Computed values

Q: What does r2SCAN+U give for orthorhombic NiZnPbO$_4$ [Imma]?
A: The unit cell volume (28 atoms) is 338.0 Å³.

Task: estimate the LAK result for tetragonal BiMnRb [P4/nmm].
Answer: unit cell volume (Z = 2) 214.2 Å³

Task: estimate the r2SCAN+rVV10 result for monoclinic VNb$_2$S$_6$ [C2/m].
Answer: unit cell volume (Z = 2) 358.0 Å³ and volume per atom 19.89 Å³

Q: What does r2SCAN+rVV10 give for orthorhombic Ru$_2$Ba$_3$O$_7$ [Cmmm]?
A: The unit cell volume is 343.7 Å³ and the number of formula units Z is 2.